Computed values

r²SCAN+U gives Cu1 O10 P2 Ti2 in P2_1/c a volume per atom of 11.3 Å3/atom.